{"formula": "sphene (TiCaSiO₅)", "sg": "C2/c", "case": "antisite titanium on the calcium sublattice (Ti_Ca)", "xc": "r2SCAN with HSE06 band edges", "remark": "further charges may be stable", "N_unpaired (q = +2)": 0.00, "N_unpaired (q = +1)": 1, "N_unpaired (q = 0)": 2}
{"formula": "PtPSe₄", "sg": "C2/m", "xc": "r2SCAN+rVV10", "average partial charge on platinum by Bader partitioning [e]": 0.18, "average partial charge on phosphorus by Bader partitioning [e]": 0.47, "average partial charge on selenium by Bader partitioning [e]": -0.16}
{"formula": "Mn₃Sm₂Sb₄S₁₂", "sg": "P-1", "xc": "DFT-r2SCAN", "elastic modulus c45 [GPa]": -4.5, "elastic modulus c46 [GPa]": -2.5, "elastic modulus c56 [GPa]": 0.7}
{"formula": "SnMgLa", "sg": "P6₃/mmc", "xc": "DFT-r2SCAN", "plasma frequency [eV]": 1.84, "√⟨v_F²⟩ [×10⁵ m/s]": 4.16, "ρ0 × λ [×10⁻¹⁶ Ω m²]": 62.5, "minimum plasma energy ħω_p [eV]": 1.59, "maximum plasma frequency [eV]": 1.95, "ρ0λ along the best axis [×10⁻¹⁶ Ω m²]": 55.1}
{"formula": "zinkosite (ZnSO₄)", "case": "oxygen self-interstitial (Oᵢ), in the growth that favours it most", "xc": "r2SCAN with HSE06 band edges", "remark": "By its imaginary polar vibration the perfect crystal would distort at 0 K, and these numbers are for the undistorted form", "E_f(q = +1, EF = E_VBM) [eV]": 1.93, "E_f(q = 0, EF = E_VBM) [eV]": 3.35, "E_f(q = -2, EF = E_VBM) [eV]": 10.12}
{"formula": "InAl3N4", "sg": "Cm", "case": "holes", "xc": "r2SCAN with spin–orbit coupling", "Seebeck coefficient at 300 K and a carrier concentration of 1e+18 cm⁻³ [uV/K]": 638, "Seebeck coefficient at 300 K and a carrier concentration of 1e+19 cm⁻³ [uV/K]": 440, "Seebeck coefficient at 300 K and a carrier concentration of 1e+20 cm⁻³ [uV/K]": 243, "Seebeck coefficient at 300 K and a carrier concentration of 1e+21 cm⁻³ [uV/K]": 69}
{"formula": "Al₅Ni₄Ru", "sg": "P4/mmm", "case": "+0.75% uniaxial strain along [001]", "xc": "DFT-r2SCAN", "average DOS within approximately ±0.2 eV of the Fermi level [states/eV per atom]": 0.441, "energy relative to the unstrained structure [meV/atom]": 0.244, "σ (uniaxial, tension positive) [GPa]": 1.126}
{"formula": "AlZnPSe", "sg": "R3m", "case": "substitutional indium on the zinc site (In_Zn), in the growth that favours it most", "xc": "r2SCAN with HSE06 band edges", "ΔHf (EF = E_VBM + Eg/2) [eV]": 0.42}
{"formula": "WO₂", "sg": "Fm-3m", "xc": "DFT-HSE06", "calculated bandgap energy [eV]": 2.3}
{"formula": "CaAg2HfO4", "sg": "Pbcn", "xc": "DFT-r2SCAN", "mean atomic volume [Å^3/atom]": 15}
{"formula": "Zr₉S₂", "sg": "P2₁/c", "case": "(010) face", "xc": "DFT-PBEsol", "surface energy σ [J/m^2]": 1.7}
{"formula": "Cu₄Pd₄La₃", "sg": "Immm", "xc": "DFT-r2SCAN", "5d-projected local density of states at the Fermi level per eV per lanthanum atom": 0.69, "4f-projected local density of states at the Fermi level per eV per lanthanum atom": 0.064, "4d-projected local density of states at the Fermi level per eV per palladium atom": 0.14, "3d-projected local density of states at the Fermi level per eV per copper atom": 0.078}
{"formula": "film of zircon-type HfSiO₄(110) on hexagonal WC(10-11)", "xc": "r2SCAN+rVV10", "remark": "this method missed its lab check", "film-normal component of the film material's bulk static dielectric tensor": 11.4, "surface-normal component of the film material's bulk electronic dielectric tensor": 3.66}
{"formula": "amorphous Hf60Al35Ta5 oxide", "xc": "r2SCAN with HSE06's shift", "remark": "a learned potential made the glass", "calculated Eg (Tauc) [eV]": 5.311, "refractive index n at λ = 633 nm": 1.993}
{"formula": "CeHf7O16", "sg": "P1", "xc": "a photodiode's simulation (drift-diffusion, with HSE06's gap and AMSET on r2SCAN's bands)", "quantum efficiency at a wavelength of 248 nm [%]": 100}
{"formula": "Al₃CuAs₂Se₂", "sg": "P-4m2", "case": "substitutional iron on the copper site (Fe_Cu)", "xc": "r2SCAN with HSE06 band edges", "zero-phonon energy for hole capture at a centre of charge 0 [eV]": 1.26, "Franck–Condon shift for hole capture at charge 0 [eV]": 0.09, "emission peak energy for radiative hole capture in charge state 0 [eV]": 1.17, "emission FWHM at 300 K for hole capture in charge state 0 [eV]": 0.16}
{"formula": "Fe₄ErBaO₇", "sg": "C2", "xc": "r2SCAN+U", "mean atomic volume [Å^3/atom]": 14}
{"formula": "LiO", "sg": "P4₂/mnm", "xc": "PET-OMat-S (machine-learned potential)", "lowest Γ-point phonon frequency excluding acoustic modes (imaginary reported as negative) [cm^-1]": -50.77}
{"formula": "Fe2Pd3CuAl6", "sg": "Immm", "xc": "DFT-r2SCAN", "maximum atomic magnetic moment μ_max [μ_B]": 1.89, "magnetization [T]": 0.00, "Fermi-level spin polarization magnitude [%]": 0.00, "ferromagnetic stabilization energy relative to the lowest competing magnetic order [meV per magnetic atom]": -30}
{"formula": "zinc-blende GeSi", "case": "silicon self-interstitial (Siᵢ), in the growth that favours it most", "xc": "r2SCAN with HSE06 band edges", "E_f(q = +2, EF = E_VBM) [eV]": 3.08, "E_f(q = +1, EF = E_VBM) [eV]": 3.67, "E_f(q = 0, EF = E_VBM) [eV]": 3.93, "E_f(q = -1, EF = E_VBM) [eV]": 5.21, "E_f(q = -2, EF = E_VBM) [eV]": 6.66}
{"formula": "GaRuHf", "sg": "P-62m", "xc": "DFT-PBEsol", "shear modulus [GPa]": 101, "Young's modulus [GPa]": 259}
{"formula": "SnIn₂Pd₈", "sg": "Immm", "xc": "DFT-r2SCAN", "reflectivity at 450 nm [%]": 57, "reflectivity at 550 nm [%]": 61, "reflectivity at 633 nm [%]": 61, "reflectivity at 650 nm [%]": 61}
{"formula": "W₂Mn₂LaSr₃O₁₂", "sg": "P1", "xc": "r2SCAN+U and HSE06", "largest longitudinal piezoelectric stress constant [C m⁻²]": 0.43, "maximum longitudinal piezoelectric strain coefficient [pC/N]": 2.8, "maximum shear piezoelectric coefficient d [pC/N]": 5.1, "magnitude of the hydrostatic piezoelectric coefficient dh [pC/N]": 1.4, "largest longitudinal piezoelectric voltage constant [mV m/N]": 12.4, "highest thickness coupling coefficient k_t² [%]": 0.4}
{"formula": "ThP", "sg": "Fm-3m", "xc": "DFT-r2SCAN", "real part of the dielectric function at 633 nm": 2.0, "ε2 at 633 nm": 2.9}